Calculated properties

| formula | space group | functional | result |
|---|---|---|---|
| Cu3As | Pm-3m | PET-OMAD-S (machine-learned potential) | unit cell volume 91.71 Å³; number of formula units Z 1; volume per atom 22.93 Å³ |
| SrAl | #221 | MACE-MPA-0 (machine-learned potential) | cell volume (2 atoms) 60.77 Å³ |
| Ru₂PtAl₃ | #65 | MACE-MPA-0 (machine-learned potential) | unit-cell volume (12 atoms) 164.5 Å³ |
| HgZnSTe | #156 | MACE-MPA-0 (machine-learned potential) | unit cell volume 113.1 Å³; number of formula units Z 1 |
| CuRhPt4Al6 | I4/mmm | BEEF-vdW | unit cell volume 352.2 Å³; number of formula units Z 2 |
| AsSeCl | #156 | LDA | volume of the unit cell (3 atoms) 67.66 Å³ |
| B3N2P | P3m1 | PBEsol | cell volume V (12 atoms) 91.39 Å³ |
| tetragonal perovskite strontium hafnium oxide | - | PBE | cell volume (Z = 4) 279.8 Å³ |
| Ba₂BiSbO₆ | #148 | PBEsol | unit cell volume (hexagonal axes, Z = 3) 466.6 Å³ |
| NaCu₃ZrTeSeS₂ | #8 | HSE06 | cell volume 416.1 Å³; number of formula units Z 2; volume per atom 23.12 Å³ |
| TaTiNb₅Pd | #71 | PBEsol | cell volume (16 atoms) 269.8 Å³ |
| lithium tellurate (Li₂TeO₄) | #91 | r2SCAN | conventional cell volume 301.6 Å³; number of formula units Z 4 |
| CuVN₂ | #33 | r2SCAN | unit cell volume (Z = 4) 173.8 Å³ |
| AuSn₂Bi | #11 | PBEsol | volume of the conventional unit cell (Z = 2) 199.4 Å³; volume per atom 24.92 Å³ |
| Cs₂Ag₂TiTe₄ | #132 | LDA | conventional cell volume 599.9 Å³; number of atoms in the cell 18 |
| wolfram (W) | - | PBEsol | unit cell volume (2 atoms) 31.36 Å³ |
| Sc5Bi4Se | R-3m | r2SCAN+rVV10 | volume of the conventional unit cell (hexagonal axes) 761.1 Å³; number of atoms in the cell 30 |
| W₂PtAl₃ | #166 | MACE-MPA-0 (machine-learned potential) | unit-cell volume (hexagonal axes) 258.5 Å³; number of formula units Z 3 |
| MgCdSSe | #156 | WC | volume of the unit cell 101.8 Å³; number of atoms in the cell 4 |
| Zr₇PtB₈N₂ | #187 | r2SCAN | conventional cell volume (18 atoms) 210.6 Å³; volume per atom 11.70 Å³ |
| Ti₃VSiC₂ | #63 | r2SCAN+SOC | unit-cell volume 341.0 Å³; number of formula units Z 4 |
| lanthanum(III) hydroxide (La(OH)₃) | #44 | r2SCAN+D4 | conventional cell volume (Z = 2) 142.9 Å³; volume per atom 10.21 Å³ |
| GeSSe | #156 | LDA | cell volume (Z = 1) 60.06 Å³ |
| HfZr₂AlN | #63 | PBEsol | volume of the unit cell (20 atoms) 337.2 Å³ |
| HgMg₂S₂Se | #160 | HSE06 | cell volume V (hexagonal axes, 18 atoms) 448.0 Å³; volume per atom 24.89 Å³ |
| Sc2AsSb | P63/mmc | TM | cell volume 180.1 Å³; number of atoms in the cell 8; volume per atom 22.51 Å³ |
| IrSiTe | #14 | HSE06 | cell volume (Z = 4) 228.8 Å³ |
| fluorite-type Al2Cu | Fm-3m | PBE | unit cell volume 194.8 Å³; number of atoms in the cell 12; volume per atom 16.23 Å³ |
| Cu₂NiO₂ | #164 | BLYP | unit cell volume 53.30 Å³; number of formula units Z 1 |
| Tl₂Ga₂SeTe₃ | #28 | PBE | cell volume V 500.3 Å³; number of formula units Z 2 |
| HfAuZn₂ | #216 | vdW-DF3-opt2 | volume of the unit cell 264.3 Å³; number of atoms in the cell 16 |
| RhAgCu₂ | #25 | PET-OMAD-S (machine-learned potential) | conventional cell volume 106.4 Å³; number of atoms in the cell 8 |